Simulation summary

| Formula | Space group | Theory | Result |
|---|---|---|---|
| AsPSe3 | C2/m | HSE06+D3 | conventional cell volume 468.2 Å³; number of atoms in the cell 20 |
| ScCu₄Ga | F4̄3m, No. 216 | PET-OMat-S (machine-learned potential) | cell volume V 335.6 Å³; number of formula units Z 4 |
| hexagonal Y₂O₃ | P3̄m1, No. 164 | LDA | unit-cell volume (5 atoms) 64.46 Å³ |
| BaGeO3 | P212121 | SevenNet-0 (machine-learned potential) | conventional cell volume 356.7 Å³; number of formula units Z 4; volume per atom 17.83 Å³ |